Formula; Method; Remark; Result
Cu3Au-type PaIr3(100) grown on monoclinic Al2O3(100); r²SCAN+rVV10; this method failed a lab check: work of separation; interfacial work of separation 1.03 J m⁻²
rhombohedral KErS2(0001) grown on tetragonal BaS3(101); r²SCAN+rVV10; -; "interfacial work of separation 0.60 J m⁻²; shortest interfacial contact distance 3.00 Å; interface dipole Δ -3.03 eV"
stannite Cu2CdGeTe4(110) grown on β-KBiS2(10-14); r²SCAN+rVV10; -; "interfacial work of separation 0.40 J m⁻²; shortest interfacial contact distance 2.20 Å; interface dipole Δ 1.30 eV"
bcc Li(100) grown on cubic TaN(100); r²SCAN+rVV10; -; "interfacial work of separation 1.59 J m⁻²; shortest interfacial contact distance 1.93 Å; contact potential difference (CPD) -0.0894 eV"
interface between Ni(001) and tungsten carbide-structured TaN(10−10); r²SCAN+rVV10; -; "interfacial work of separation 3.05 J m⁻²; adhesion work (no more than twice the surface energy of the metal) 3.05 J m⁻²; Young–Dupré contact angle 87 degrees; interface spacing 1.82 Å"
rock-salt MgO(100) grown on orthorhombic BaMgF4(010); r²SCAN+rVV10; -; "interfacial work of separation 0.692 J m⁻²; shortest interfacial contact distance 2.03 Å; interface dipole Δ 0.325 eV"
rock-salt MgO(100) grown on cubic Dy2O3(110); r²SCAN+rVV10; -; "interfacial work of separation 1.04 J m⁻²; shortest interfacial contact distance 2.12 Å; interface dipole Δ 0.212 eV"
fcc Pd(100) grown on α-Pt2Si(112); r²SCAN+rVV10; -; "interfacial work of separation 3.59 J m⁻²; shortest interfacial contact distance 2.25 Å; contact potential difference (CPD) -0.125 eV"
hexagonal Sr(0001) grown on δ-Ni2Si(101); r²SCAN+rVV10; -; "interfacial work of separation 2.29 J m⁻²; shortest interfacial contact distance 2.70 Å; contact potential difference (CPD) -2.19 eV"
orthorhombic CoB(001) grown on hexagonal BeO(10-10); r²SCAN+rVV10; this method failed a lab check: work of separation; interfacial work of separation 1.26 J m⁻²
tetragonal Ti2N(111) grown on trigonal SrMg2Sb2(10-11); r²SCAN+rVV10; this method failed a lab check: work of separation; interfacial work of separation 1.45 J m⁻²
R-3m PtCoO2(0001) on R-3m Y2C(10-14), fit 3; r²SCAN+rVV10; -; "interfacial work of separation 4.87 J m⁻²; shortest interfacial contact distance 2.06 Å; contact potential difference (CPD) 2.23 eV"